## Ba2Mg4AgIn3 [P-4m2]
r2SCAN results
unscreened plasma energy of free electrons: 3.64 eV
least unscreened plasma energy over polarisations: 2.55 eV
lowest plasmon: 9.92 eV
plasmonic quality −ε1/ε2 at 633 nm: 0.45
sunlight absorbed by an opaque piece: 39 %
daylight through a 10 nm film: 38 %

## ordered AgGa$_{0.5}$Al$_{0.5}$O$_{2}$ [P$\bar{3}$m1], V$_{Ga}$ defect, in equilibrium with the competing phases the host would decompose into
r2SCAN with HSE06 band edges results
remark: further charges may be stable
formation energy with Fermi level in mid gap: 4.89 eV

## YRhPdSi2 [I-4m2]
r2SCAN results
field gradient Vzz (Y): -0.55 ×10²¹ V/m²
field gradient's asymmetry (Y): 0.00
field gradient Vzz (Rh): -2.18 ×10²¹ V/m²
field gradient's asymmetry (Rh): 0.00
field gradient Vzz (Pd): 1.59 ×10²¹ V/m²
field gradient's asymmetry (Pd): 0.00

## wurtzite ZnO [P63mc], Si on Zn's site next to a vacancy of O
r2SCAN results
remark: Si_Zn–v_O(+4) may not be converged
transition level above valence band (+4/+2): 0.44 eV

## BaPt$_{2}$SnSb [P2$_{1}$/m]
r2SCAN results
computed band gap: 0.00 eV

## Nb$_{2}$AlB$_{6}$ [P6/mmm]
r2SCAN results
mean Bader charge (Nb): 1.36 e
mean Bader charge (Al): 2.35 e
mean Bader charge (B): -0.84 e

## Ag$_{2}$GeS$_{3}$ [Cmc2$_{1}$]
r2SCAN results
highest phonon frequency: 441 cm-1
highest longitudinal phonon frequency at gamma: 438 cm-1
mean phonon frequency: 178 cm-1
Debye temperature of the mean phonon frequency: 341 K
widest phonon gap: 25 cm-1
zero point energy: 33.0 meV/atom

## Li$_{2}$CaZnSb$_{2}$ [P$\bar{4}$m2]
PET-OMat-S (machine-learned potential) results
lowest optical phonon at the zone centre (negative if imaginary): 54.17 cm⁻¹

## WCuAl [Imma]
EAM (force field) results
lowest optical phonon at the zone centre (negative if imaginary): 47.64 cm⁻¹

## Mg$_{2}$HfSnO$_{6}$ [R3]
r2SCAN results
elastic constant (C11): 316 GPa
elastic constant (C12): 123 GPa
elastic constant (C13): 106 GPa
elastic constant (C33): 284 GPa
elastic constant (C44): 104 GPa
elastic constant (C14): 2.9 GPa

## Fm-3m Na2O(111) on R-3m Th3N4(0001)
r2SCAN+rVV10 results
work of separation: 0.987 J/m²
shortest distance across: 2.74 Å
interface dipole: -2.65 eV

## CaIrZn [C2/m]
r2SCAN results
plasma frequency: 2.52 eV
rms Fermi velocity: 5.01 ×10⁵ m/s
resistivity times mean free path: 41.6 ×10⁻¹⁶ Ω m²
lowest plasma frequency: 1.90 eV
highest plasma frequency: 3.10 eV
resistivity times mean free path along best axis: 28.2 ×10⁻¹⁶ Ω m²

## (10$\bar{1}$0) MgSc$_{2}$Hf surface [R$\bar{3}$m], d$_{slab}$ = 4.6 Å
r2SCAN results
density of states within about 0.2 eV of the Fermi level: 1.644 states/eV per atom

## Hf$_{3}$V$_{2}$Ga$_{6}$ [Pmmn]
r2SCAN results
electrons per atom (filled shells, Hf 5d): 3.1
band centre from the Fermi level (filled shells, Hf 5d): -2.32 eV
electrons per atom (filled shells, V 3d): 3.9
band centre from the Fermi level (filled shells, V 3d): -1.49 eV
electrons per atom (filled shells, Ga 4s): 1.0
band centre from the Fermi level (filled shells, Ga 4s): -6.78 eV

## Ba2In2Si3O10S [Pca21]
r2SCAN results
shear modulus: 44.5 GPa
Young's modulus: 115 GPa
Poisson ratio: 0.29
density: 4.80 g/cm³
hydrostatic bulk modulus: 87.7 GPa
universal anisotropy index: 0.21
lab value: Ba2In2Si3O10S (orthorhombic): density 4.837 g/cm³ (calculated from X-ray cell)

## LiTlHgF$_{6}$ [P$\bar{3}$1c]
r2SCAN results
electrons per atom (filled shells, Tl 6s): 0.6
band centre from the valence band top (filled shells, Tl 6s): -5.11 eV
electrons per atom (filled shells, Tl 6p): 0.5
band centre from the valence band top (filled shells, Tl 6p): -2.92 eV
electrons per atom (filled shells, Hg 5d): 9.9
band centre from the valence band top (filled shells, Hg 5d): -3.37 eV

## (013) BaSm$_{2}$CoO$_{5}$ surface [Immm], top layer CoO, then O, from the bulk band edges
HSE06 results
remark: 4f levels left out
surface ionization energy: 4.77 eV

## FeHgCs2Br6 [#139]
HSE06 results
computed least direct gap: 2.07 eV
computed band gap with spin-orbit coupling: 1.87 eV

## Ba$_{2}$MnTe$_{3}$ [Pnma]
r2SCAN+rVV10 results
mean linear thermal expansion (100 K): 12.8 ppm/K
mean linear thermal expansion (200 K): 14.6 ppm/K
mean linear thermal expansion (300 K): 15.0 ppm/K
mean linear thermal expansion (400 K): 15.1 ppm/K
mean linear thermal expansion (500 K): 15.2 ppm/K
mean linear thermal expansion (700 K): 15.3 ppm/K

## CoNi6Sb [P4/mmm]
r2SCAN results
elastic constant (C11): 287 GPa
elastic constant (C12): 159 GPa
elastic constant (C13): 151 GPa
elastic constant (C33): 270 GPa
elastic constant (C44): 103 GPa
elastic constant (C66): 113 GPa

## rock-salt SrSe, T/K = 300
r2SCAN+rVV10 results
cubic forces at classical thermal displacements percent of harmonic: 17
four phonon percent of heat carrying phonons scattering: 20
tunnelling percent of conductivity: 0.00

## Sr$_{3}$RhZn [Pmmn]
r2SCAN results
field gradient Vzz (Rh): 3.65 ×10²¹ V/m²
field gradient's asymmetry (Rh): 0.45
field gradient Vzz (Zn): -5.31 ×10²¹ V/m²
field gradient's asymmetry (Zn): 0.38
quadrupole coupling size (Zn): 15.7 MHz
highest NQR line (Zn): 4.58 MHz

## MgAu8Zn2 [C2/m]
r2SCAN results
quadrupole coupling size (Zn): 6.75 MHz
highest NQR line (Zn): 1.88 MHz

## (10$\bar{1}$1) ScTaN$_{2}$ surface [P6$_{3}$/mmc]
r2SCAN results
work function: 3.45 eV

## LaAg$_{4}$In$_{2}$ [I4/mmm]
r2SCAN results
interband ε2 (0.5 eV): 71
interband ε2 (0.75 eV): 40
interband ε2 (1 eV): 33
interband ε2 (1.25 eV): 31
interband ε2 (1.5 eV): 29
interband ε2 (2 eV): 24

## LaGaSe$_{2}$ [P2$_{1}$]
PET-OMAD-S (machine-learned potential) results
shear modulus (Hill average): 28.87 GPa
Young's modulus (Hill average): 72.98 GPa
Poisson's ratio (Hill average): 0.264
longitudinal speed of sound in a polycrystal: 3.780 km/s
transverse speed of sound in a polycrystal: 2.141 km/s
elastic Debye temperature: 245.2 K

## CoZn$_{4}$ [I4/m]
r2SCAN results
quadrupole coupling size (Zn): 10.5 MHz
highest NQR line (Zn): 2.83 MHz

## NaMnVO$_{4}$ [Pnma]
r2SCAN+U results
remark: without LO-TO splitting
highest zone-center phonon frequency: 905 cm-1

## Ca$_{3}$ZrSi$_{2}$O$_{9}$ [P2$_{1}$/c]
r2SCAN results
electron Frohlich coupling: 7.51
mean longitudinal polar phonon: 64 meV

## MgMn2FeC [P4/mmm]
r2SCAN results
density: 5.30 g/cm³

## Mn$_{15}$RuN$_{16}$ [Im$\bar{3}$m]
HSE06 results
remark: not the ground state
largest spin moment on one atom: 3.779 μB

## CuMg2GaS4 [I-42m], Co on Mg's site
r2SCAN with HSE06 band edges results
remark: further charges may be stable
zero phonon line (hole capture at charge -1): 2.49 eV
relaxation energy (hole capture at charge -1): 0.24 eV
mean phonon energy (hole capture at charge -1): 30 meV
lower bound on the Huang Rhys factor (hole capture at charge -1): 8.1
classical barrier to nonradiative capture (hole capture at charge -1): 5.24 eV
emission peak if radiative (hole capture at charge -1): 2.25 eV